r²SCAN predicts that LaCo4B4 (P42/n) has an unsigned quadrupole coupling constant (QCC) of Co of 26.7 MHz, a highest NQR transition frequency for Co of 5.43 MHz, a V<sub>zz</sub>(B) of 1.14 ×10²¹ V/m², an electric field gradient asymmetry η at the boron nucleus of 0.58, an unsigned quadrupole coupling constant (QCC) of B of 1.11 MHz and a highest NQR transition frequency for B of 0.587 MHz.

r²SCAN predicts that Ca<sub>2</sub>CoC (calcium cobalt carbide) (I-42d) has an unsigned quadrupole coupling constant (QCC) of Co of 87.5 MHz, a highest NQR transition frequency for Co of 18.8 MHz, a V<sub>zz</sub>(C) of -4.22 ×10²¹ V/m² and an electric field gradient asymmetry η at the carbon nucleus of 0.02.

r²SCAN gives CaV<sub>2</sub>O<sub>6</sub> (calcium vanadium oxide) (P-31m) an unsigned quadrupole coupling constant (QCC) of V of 0.907 MHz, a highest NQR transition frequency for V of 0.194 MHz, a V<sub>zz</sub>(O) of 0.81 ×10²¹ V/m², an electric field gradient asymmetry η at the oxygen nucleus of 0.24, an unsigned quadrupole coupling constant (QCC) of O of 0.500 MHz and a highest NQR transition frequency for O of 0.148 MHz.

r²SCAN gives MgGa2S4 (P-42m) an unsigned quadrupole coupling constant (QCC) of Ga of 1.88 MHz, a highest NQR transition frequency for Ga of 1.08 MHz, a V<sub>zz</sub>(S) of -11.6 ×10²¹ V/m², an electric field gradient asymmetry η at the sulfur nucleus of 0.66, an unsigned quadrupole coupling constant (QCC) of S of 19.4 MHz and a highest NQR transition frequency for S of 10.4 MHz.

r²SCAN+rVV10 gives CaMo<sub>6</sub>Te<sub>8</sub> (calcium molybdenum telluride) (R-3) an unsigned quadrupole coupling constant (QCC) of Mo of 1.81 MHz and a highest NQR transition frequency for Mo of 0.520 MHz.

r²SCAN+rVV10 gives RbEuS<sub>2</sub> (rubidium europium sulfide) (R-3m) an unsigned quadrupole coupling constant (QCC) of S of 2.57 MHz and a highest NQR transition frequency for S of 1.29 MHz.

r²SCAN+U predicts that AlCrSnO<sub>6</sub> (aluminum chromium tin oxide) (P4<sub>2</sub>nm) has an unsigned quadrupole coupling constant (QCC) of Cr of 27.2 MHz, a highest NQR transition frequency for Cr of 13.7 MHz, a V<sub>zz</sub>(Sn) of 5.64 ×10²¹ V/m² and an electric field gradient asymmetry η at the tin nucleus of 0.20.

r²SCAN+rVV10 predicts that CaYAgTe<sub>2</sub>S (Cmcm) has an unsigned quadrupole coupling constant (QCC) of S of 6.87 MHz and a highest NQR transition frequency for S of 3.97 MHz.

r²SCAN+rVV10 predicts that KBN<sub>2</sub>H<sub>6</sub> (P2<sub>1</sub>) has an unsigned quadrupole coupling constant (QCC) of B of 0.349 MHz and a highest NQR transition frequency for B of 0.184 MHz.

r²SCAN predicts that MgPd<sub>2</sub>Ga<sub>2</sub> intermetallic (P4/mbm) has an unsigned quadrupole coupling constant (QCC) of Pd of 84.0 MHz, a highest NQR transition frequency for Pd of 25.2 MHz, a V<sub>zz</sub>(Ga) of -3.86 ×10²¹ V/m², an electric field gradient asymmetry η at the gallium nucleus of 0.04, an unsigned quadrupole coupling constant (QCC) of Ga of 16.0 MHz and a highest NQR transition frequency for Ga of 7.99 MHz.

r²SCAN+rVV10 gives C13H13NOS (P21) an unsigned quadrupole coupling constant (QCC) of N of 3.87 MHz, a highest NQR transition frequency for N of 2.93 MHz, a V<sub>zz</sub>(S) of -21.5 ×10²¹ V/m², an electric field gradient asymmetry η at the sulfur nucleus of 0.75, an unsigned quadrupole coupling constant (QCC) of S of 36.1 MHz and a highest NQR transition frequency for S of 19.6 MHz.

r²SCAN+rVV10 predicts that Rb<sub>2</sub>CuVTe<sub>4</sub> (rubidium copper vanadium telluride) (Fddd) has an unsigned quadrupole coupling constant (QCC) of Cu of 3.74 MHz, a highest NQR transition frequency for Cu of 1.94 MHz, a V<sub>zz</sub>(V) of 0.65 ×10²¹ V/m², an electric field gradient asymmetry η at the vanadium nucleus of 0.50, an unsigned quadrupole coupling constant (QCC) of V of 0.822 MHz and a highest NQR transition frequency for V of 0.171 MHz.